At the r²SCAN level, LiMnIn4S8 [Cm] shows a Bader partial charge averaged over Li sites of 0.89 e, a Bader partial charge averaged over Mn sites of 1.37 e, a Bader partial charge averaged over In sites of 1.44 e and a Bader partial charge averaged over S sites of -1.00 e. At the PBEsol+DMFT at 600 K with U = 4.1 eV and a fixed double counting level, Ni₂Pd₃ [I4/mmm] (u: 4.1, double counting: fixed, bands: pbesol, kelvin: 600) shows a proportion of states on the magnetic ions at the poorer edge of the DMFT band gap, defined as 0 if the gap is absent or set by a broad band of 0.00 %. According to r2SCAN+rVV10, IrO₂(110) grown on ZnRh₂O₄(100) (remark: this method failed a lab check: work of separation) has a W_sep of 2.77 J/m2. According to r²SCAN, the (0001) surface of La3NiIr2Zn3 [P-62m] (ending in La3Ni over Ir2Zn3) has an E_vac − E_F of 2.74 eV.